DFT results

| Crystal | Space group | Method | Ta-site μ_spin magnitude (incl. SOC) [μB] | Total spin magnetic moment with spin-orbit coupling [μB per formula unit] |
|---|---|---|---|---|
| Cs2TaBr2Cl4 | I4/mmm, No. 139 | r2SCAN+rVV10 | 0.54 | 0.98 |